crystal  symmetry  functional  electrons per atom (filled shells, O 2p)  band centre from the Fermi level (filled shells, O 2p) [eV]
FeO$_8$SnSr$_4$  P4/mmm  r²SCAN+U  5.2  -2.57